Q: What does PBEsol + spin-orbit coupling give for ThPd2Si2 (I4/mmm, No. 139)?
A: The superconducting gap is 0.022 meV, the London penetration depth is 48 nm, the coherence length is 4100 nm, the Sommerfeld coefficient with phonon enhancement is 7.3 mJ/(K² mol of formula units), the states of both spins at Fermi level is 0.45 per eV per atom and the plasma energy is 4.8 eV.